Computed values

At the r2SCAN+rVV10 level, Cs$_{12}$Ag$_{5}$BiCuV$_{5}$Te$_{24}$ (F222) shows a volume of the unit cell of 7404 Å³, a number of formula units Z of 4 and a volume per atom of 38.56 Å³.
According to PBE+U, CsBaCrO$_{3}$ (Cmce) has a volume of the unit cell of 967.2 Å³, a number of atoms in the cell of 48 and a volume per atom of 20.15 Å³.
According to SevenNet-0+D3(BJ) (machine-learned potential), ordered K$_{1.5}$Na$_{0.5}$O (P-3m1) (remark: doubtful: it relaxed to a cell whose proportions differ from the given one's by over 8%) has a volume of the unit cell (12 atoms) of 330.3 Å³ and a volume per atom of 27.52 Å³.
According to r2SCAN+rVV10, alpha-BaZr(PO$_{4}$)$_{2}$ has a volume of the unit cell of 352.8 Å³, a number of formula units Z of 2 and a volume per atom of 14.70 Å³.
At the LDA level, germanium selenide (Pnma) shows a volume of the unit cell of 535.0 Å³ and a number of formula units Z of 12.
At the r2SCAN level, Zr$_{2}$TcIn (Fm-3m) shows a volume of the unit cell of 317.1 Å³ and a number of atoms in the cell of 16.
According to PET-OMAD-S (machine-learned potential), RbZnInBr$_{6}$ (P312) has a volume of the unit cell (9 atoms) of 308.1 Å³.
According to HSE06, Sc$_{6}$HfZrO$_{2}$ (Cm) has a volume of the unit cell of 383.4 Å³, a number of atoms in the cell of 20 and a volume per atom of 19.17 Å³.
According to PBE, CoNiO2 (P2/m) has a volume of the unit cell of 37.34 Å³ and a number of formula units Z of 1.
According to r2SCAN, UCuAs$_{2}$ (P4/nmm) has a volume of the unit cell (8 atoms) of 151.6 Å³.
At the PET-OMat-S (machine-learned potential) level, Ni3Ge2 (P-6m2) shows a volume of the unit cell (Z = 1) of 65.82 Å³ and a volume per atom of 13.16 Å³.
According to MACE-MPA-0 (machine-learned potential), MnPd$_{3}$Au$_{4}$ (Immm) has a volume of the unit cell (Z = 2) of 266.6 Å³.
According to r2SCAN, Fe$_{2}$IrPd (P4/mmm) has a volume of the unit cell of 54.24 Å³, a number of atoms in the cell of 4 and a volume per atom of 13.56 Å³.
At the PET-OMAD-S (machine-learned potential) level, RuNbN2 (Pmm2) shows a volume of the unit cell of 42.97 Å³ and a number of atoms in the cell of 4.
At the r2SCAN level, K$_{14}$In$_{4}$O$_{13}$ (P2$_{1}$/c) shows a volume of the unit cell of 1275 Å³, a number of formula units Z of 2 and a volume per atom of 20.57 Å³.
According to r2SCAN, HoPdAl (P-62m) has a volume of the unit cell of 175.2 Å³ and a number of formula units Z of 3.
According to LDA, SiIn (P6$_{3}$mc) has a volume of the unit cell (4 atoms) of 101.6 Å³.
According to r2SCAN+rVV10, NdGaSb$_{2}$ (I-42d) has a volume of the unit cell of 849.3 Å³ and a number of atoms in the cell of 32.
According to r2SCAN, ThRhPd$_{2}$ (P4/mmm) has a volume of the unit cell of 71.72 Å³, a number of atoms in the cell of 4 and a volume per atom of 17.93 Å³.
According to LDA, hexagonal BaBr2 (P-62m) has a volume of the unit cell of 282.7 Å³ and a number of atoms in the cell of 9.
At the r2SCAN level, Au$_{9}$AlSn$_{2}$ (P4/mmm) shows a volume of the unit cell (12 atoms) of 220.1 Å³.
At the r2SCAN level, Er$_{2}$CoAl$_{4}$Ge$_{2}$ (I4/mmm) shows a volume of the unit cell (Z = 2) of 322.2 Å³.
According to r2SCAN, Co2PtPd (P4/mmm) has a volume of the unit cell of 53.37 Å³ and a number of atoms in the cell of 4.
At the r2SCAN level, Zr$_{4}$CuGa (I422) shows a volume of the unit cell (Z = 2) of 235.4 Å³.
According to MACE-MPA-0 (machine-learned potential), Cd6S5Se (P3m1) has a volume of the unit cell of 323.1 Å³, a number of atoms in the cell of 12 and a volume per atom of 26.92 Å³.
At the PBEsol level, Pb$_{6}$SiS$_{8}$ (F-43m) shows a volume of the unit cell of 1969 Å³ and a number of atoms in the cell of 60.
According to r2SCAN, Ba$_{2}$MgPtAu (P4/nmm) has a volume of the unit cell (10 atoms) of 318.4 Å³.
According to r2SCAN, K5Ba3Bi4Hf4O24 (P-42m) has a volume of the unit cell (Z = 1) of 578.4 Å³.
At the r2SCAN level, V$_{4}$Mo$_{3}$Tc (Pmmm) shows a volume of the unit cell (8 atoms) of 116.0 Å³.
According to r2SCAN+U, MnPtO4 (P2/c) has a volume of the unit cell of 119.2 Å³, a number of formula units Z of 2 and a volume per atom of 9.930 Å³.
At the r2SCAN level, GdZn3O4 (P-3m1) shows a volume of the unit cell of 227.5 Å³, a number of atoms in the cell of 16 and a volume per atom of 14.22 Å³.
At the r2SCAN+D3(BJ) level, VSn$_{2}$S$_{6}$ (C2/m) shows a volume of the unit cell of 387.0 Å³ and a number of atoms in the cell of 18.